We ran DFT-r2SCAN on NaMgAs (P4/nmm, #129) and found that its volume of the unit cell (6 atoms) is 136.6 Å³.

We ran DFT-r2SCAN on BaPt₂BiAs (P2₁/m, #11) and found that its volume of the unit cell is 249.3 Å³, its number of atoms in the cell is 10 and its volume per atom is 24.93 Å³.

When Sc3Pt2Mg (P4/mmm) is calculated with DFT-HSE06, the volume of the unit cell is 115.9 Å³ and the number of formula units Z is 1.

When Mg₂La₃Ga (Cmmm, #65) is calculated with DFT-r2SCAN, the volume of the unit cell (12 atoms) is 356.5 Å³ and the volume per atom is 29.71 Å³.